Q: What does HSEsol give for V$_{2}$CAs [#194]?
A: The total magnetic moment per formula unit is 0.00 μB.

Task: estimate the r2SCAN+rVV10 result for CuScWCl$_{7}$ [#2].
Answer: total spin moment 0.00 μB/formula unit

Q: What does GGA-PBEsol give for FeCo$_{2}$PtNi$_{4}$ [#47] (remark: another spin order may be lower)?
A: The magnetic moment is 8.98 μB/formula unit.

Task: estimate the r²SCAN result for TaNiPt2 [Pmmn].
Answer: magnetic moment 0.00 μB/formula unit